DFT results

Formula	Space group	Method	Remark	Result
KNbB₂O₆	Pmn2₁, no. 31	r²SCAN	-	effective mass of electrons along the crystallographic b axis 0.89 mₑ; effective electron mass in the c direction 2.0 mₑ; electron effective mass m_e* along the a direction 3.2 mₑ
Tc₃FeGa₄	P4/mmm, no. 123	r²SCAN	the magnetic order is undecided	maximum local magnetic moment 2.57 μ_B; magnetization 0.61 T; magnitude of the spin polarisation of the Fermi-level density of states 48 %; energy by which FM order is favored over the best competing order 0.0 meV per magnetic atom
AlB2-type MgB₂	-	vdW-DF3-opt2	-	C33 266 GPa; C44 72.5 GPa; C66 184 GPa
BaSrAuBi	F-43m	r²SCAN	-	volume per atom 34.1 Å³/atom
MgCdHg₂S₄	Pmm2, no. 25	GGA-PBEsol	-	formation energy from the elements -0.59 eV atom⁻¹
(NH₄)₂Ni(H₂P₂O₇)₂·2H₂O	P1̄, no. 2	r²SCAN+U+rVV10	-	occupation n_2p per N atom 4.2; centre of gravity of the occupied N 2p states with respect to the top of the valence band -6.97 eV; occupation n_1s per H atom 0.4; centre of gravity of the occupied H 1s states with respect to the top of the valence band -7.24 eV; occupation n_3d per Ni atom 8.2; centre of gravity of the occupied Ni 3d states with respect to the top of the valence band -1.69 eV
Sr₄MgSb₃O₁₂	Im3̄m, no. 229	r²SCAN	metallic, and in good metals electrons carry most of the heat	K/G 1.60; longitudinal speed of sound 6.72 km/s; shear wave velocity 3.93 km/s; average acoustic velocity 4.36 km/s; T_D 548 K; κ_L,min 1.4 W/mK
InSn2Bi	R3m	r²SCAN+rVV10	-	reflectivity at 450 nm 75 %; reflectivity at 550 nm 77 %; reflectivity at 633 nm 77 %; reflectivity at 650 nm 77 %